Calculated properties

1. intermetallic Zr6Zn23 in Fm-3m, cubic: DFT (r2SCAN) E_hull 15 meV per atom, E_coh 2.62 eV/atom, D(E_F) 0.47 per eV per atom, γ_band 31.9 mJ/(mol K²), density 7.56 g cm⁻³
2. intermetallic CePt3 in Pm-3m, cubic: DFT (r2SCAN) E_hull 0.0 meV per atom, E_coh 6.26 eV/atom, D(E_F) 0.51 per eV per atom, γ_band 4.84 mJ/(mol K²), density 16.9 g cm⁻³, ΔH_f (incl. SOC) -0.972 eV/atom
3. lanthanum rhodium silicide (La5Rh4Si10) in P4/mbm, tetragonal: DFT (r2SCAN) E_hull 160 meV per atom, E_coh 5.43 eV/atom, D(E_F) 0.48 per eV per atom, γ_band 21.3 mJ/(mol K²), density 6.18 g cm⁻³
4. intermetallic Ba4Au in Pm-3m, cubic: DFT (r2SCAN) E_hull 13 meV per atom, E_coh 2.65 eV/atom, D(E_F) 0.60 per eV per atom, γ_band 7.05 mJ/(mol K²), density 4.37 g cm⁻³, ΔH_f (incl. SOC) -0.333 eV/atom
5. cobalt gold phosphide (Co6AuP4) in P-6m2, hexagonal: DFT (r2SCAN) E_hull 83 meV per atom, E_coh 4.47 eV/atom, D(E_F) 0.27 per eV per atom, γ_band 7.0 mJ/(mol K²), density 9.07 g cm⁻³, ΔH_f (incl. SOC) -0.351 eV/atom
6. europium platinum germanide (EuPt4Ge12) in Im-3, cubic: DFT (r2SCAN) E_hull 24 meV per atom, E_coh 4.57 eV/atom, D(E_F) 0.53 per eV per atom, γ_band 21.1 mJ/(mol K²), density 9.22 g cm⁻³, ΔH_f (incl. SOC) -0.362 eV/atom; vs measured: Sommerfeld coefficient 219 mJ/(mol K²) (filled skutterudite)
7. intermetallic Ta2Pt9In in P4/mmm, tetragonal: DFT (r2SCAN) E_hull 53 meV per atom, E_coh 6.43 eV/atom, D(E_F) 0.57 per eV per atom, γ_band 16.2 mJ/(mol K²), density 19.49 g cm⁻³, ΔH_f (incl. SOC) -0.621 eV/atom
8. zirconium niobium copper silicide (ZrNbCu2Si4) in P4mm, tetragonal: DFT (r2SCAN) E_hull 19 meV per atom, E_coh 5.32 eV/atom, D(E_F) 0.18 per eV per atom, γ_band 3.36 mJ/(mol K²), density 5.98 g cm⁻³
9. intermetallic LaYAg2 in P4/mmm, tetragonal: DFT (r2SCAN) E_hull 22 meV per atom, E_coh 3.72 eV/atom, D(E_F) 0.65 per eV per atom, γ_band 6.12 mJ/(mol K²), density 7.15 g cm⁻³
10. intermetallic RuPtGaAl in Pmmm, orthorhombic: DFT (r2SCAN) E_hull 17 meV per atom, E_coh 5.36 eV/atom, D(E_F) 0.18 per eV per atom, γ_band 1.68 mJ/(mol K²), density 11.83 g cm⁻³, ΔH_f (incl. SOC) -0.746 eV/atom
11. silver bismuth aluminum sulfide (Ag3Bi3AlS8) in R-3m, rhombohedral: DFT (r2SCAN) E_hull 58 meV per atom, E_coh 3.27 eV/atom, D(E_F) 0.29 per eV per atom, γ_band 10.3 mJ/(mol K²), density 6.13 g cm⁻³, ΔH_f (incl. SOC) -0.368 eV/atom
12. gold monofluoride (AuF) in P21/m, monoclinic: r2SCAN+rVV10 E_hull 36 meV per atom, E_coh 3.10 eV/atom, D(E_F) 0.06 per eV per atom, γ_band 0.26 mJ/(mol K²), density 12.27 g cm⁻³, ΔH_f (incl. SOC) -0.749 eV/atom
13. intermetallic Ti3CoPt2 in P4/mmm, tetragonal: DFT (r2SCAN) E_hull 55 meV per atom, E_coh 5.77 eV/atom, D(E_F) 0.84 per eV per atom, γ_band 11.82 mJ/(mol K²), density 11.13 g cm⁻³, ΔH_f (incl. SOC) -0.744 eV/atom
14. RbCoNp2S4 in Cmcm: DFT (r2SCAN) E_hull 31 meV per atom, E_coh 4.95 eV/atom, D(E_F) 0.20 per eV per atom, γ_band 3.84 mJ/(mol K²), density 6.33 g cm⁻³, ΔH_f (incl. SOC) -1.649 eV/atom
15. Hf4AlC2S in P-6m2, hexagonal: DFT (r2SCAN) E_hull 11 meV per atom, E_coh 7.03 eV/atom, D(E_F) 0.19 per eV per atom, γ_band 3.68 mJ/(mol K²), density 10.53 g cm⁻³, ΔH_f (incl. SOC) -1.130 eV/atom
16. lanthanum yttrium selenide (La5Y3Se8) in R-3m, rhombohedral: r2SCAN+rVV10 E_hull 8 meV per atom, E_coh 5.67 eV/atom, D(E_F) 0.53 per eV per atom, γ_band 20.0 mJ/(mol K²), density 6.27 g cm⁻³
17. potassium silver uranium selenide (K2AgUSe4) in P2/m, monoclinic: r2SCAN+rVV10 E_hull 69 meV per atom, E_coh 3.91 eV/atom, D(E_F) 0.32 per eV per atom, γ_band 6.00 mJ/(mol K²), density 5.57 g cm⁻³, ΔH_f (incl. SOC) -1.193 eV/atom
18. strontium copper silicide (Sr2CuSi3) in Fmmm, orthorhombic: DFT (r2SCAN) E_hull 0.0 meV per atom, E_coh 4.13 eV/atom, D(E_F) 0.13 per eV per atom, γ_band 1.80 mJ/(mol K²), density 3.96 g cm⁻³
19. scandium cobalt germanide (Sc2CoGe2) in C2/m, monoclinic: DFT (r2SCAN) E_hull 12 meV per atom, E_coh 4.87 eV/atom, D(E_F) 0.57 per eV per atom, γ_band 6.70 mJ/(mol K²), density 5.75 g cm⁻³
20. intermetallic Ca3AuAl3 in C2/m, monoclinic: DFT (r2SCAN) E_hull 62 meV per atom, E_coh 3.36 eV/atom, D(E_F) 0.64 per eV per atom, γ_band 10.50 mJ/(mol K²), density 3.71 g cm⁻³, ΔH_f (incl. SOC) -0.450 eV/atom
21. Ag2GaSbTe4 in Fmm2: r2SCAN+rVV10 E_hull 99 meV per atom, E_coh 2.88 eV/atom, D(E_F) 0.03 per eV per atom, γ_band 0.56 mJ/(mol K²), density 6.03 g cm⁻³, ΔH_f (incl. SOC) -0.100 eV/atom
22. calcium rhodium arsenide (CaRhAs) in P-62m, hexagonal: DFT (r2SCAN) E_hull 13 meV per atom, E_coh 4.46 eV/atom, D(E_F) 0.21 per eV per atom, γ_band 1.50 mJ/(mol K²), density 6.54 g cm⁻³
23. intermetallic La4IrPt2 in C2/m, monoclinic: DFT (r2SCAN) E_hull 56 meV per atom, E_coh 5.85 eV/atom, D(E_F) 0.62 per eV per atom, γ_band 10.22 mJ/(mol K²), density 9.02 g cm⁻³, ΔH_f (incl. SOC) -0.925 eV/atom
24. cesium palladium protactinium selenide (CsPdPaSe3) in P21/m, monoclinic: r2SCAN+rVV10 E_hull 30 meV per atom, E_coh 4.72 eV/atom, D(E_F) 0.40 per eV per atom, γ_band 5.70 mJ/(mol K²), density 6.60 g cm⁻³, ΔH_f (incl. SOC) -1.370 eV/atom
25. B2 ruthenium monosilicide (RuSi): DFT (r2SCAN) E_hull 10 meV per atom, E_coh 6.13 eV/atom, D(E_F) 0.12 per eV per atom, γ_band 0.56 mJ/(mol K²), density 8.67 g cm⁻³; vs measured: density 8.5 g/cm³ (β, B2)
26. palladium mercury selenide (Pd5HgSe) in P4/mmm, tetragonal: DFT (r2SCAN) E_hull 0.0 meV per atom, E_coh 3.59 eV/atom, D(E_F) 0.33 per eV per atom, γ_band 5.39 mJ/(mol K²), density 11.62 g cm⁻³, ΔH_f (incl. SOC) -0.241 eV/atom
27. intermetallic NiRhCu14 in Amm2, orthorhombic: DFT (r2SCAN) E_hull 19 meV per atom, E_coh 4.02 eV/atom, D(E_F) 0.44 per eV per atom, γ_band 16.8 mJ/(mol K²), density 9.44 g cm⁻³
28. lithium uranium hafnium sulfide (Li3U2HfS6) in C2/m, monoclinic: DFT (r2SCAN) E_hull 57 meV per atom, E_coh 5.02 eV/atom, D(E_F) 0.25 per eV per atom, γ_band 7.0 mJ/(mol K²), density 6.05 g cm⁻³, ΔH_f (incl. SOC) -1.694 eV/atom
29. intermetallic LaNiPtSn2 in P21/m, monoclinic: DFT (r2SCAN) E_hull 3 meV per atom, E_coh 4.95 eV/atom, D(E_F) 0.54 per eV per atom, γ_band 6.35 mJ/(mol K²), density 9.70 g cm⁻³, ΔH_f (incl. SOC) -0.783 eV/atom
30. intermetallic IrCu3Al6 in P3m1, trigonal: DFT (r2SCAN) E_hull 0.0 meV per atom, E_coh 4.48 eV/atom, D(E_F) 0.16 per eV per atom, γ_band 3.7 mJ/(mol K²), density 6.06 g cm⁻³, ΔH_f (incl. SOC) -0.440 eV/atom
31. RuRh6Pt in P4/mmm: DFT (r2SCAN) E_hull 6 meV per atom, E_coh 5.59 eV/atom, D(E_F) 1.15 per eV per atom, γ_band 21.60 mJ/(mol K²), density 13.67 g cm⁻³, ΔH_f (incl. SOC) -0.017 eV/atom
32. intermetallic Sr2AgZn3 in Imm2, orthorhombic: DFT (r2SCAN) E_hull 12 meV per atom, E_coh 2.07 eV/atom, D(E_F) 0.71 per eV per atom, γ_band 10.02 mJ/(mol K²), density 5.21 g cm⁻³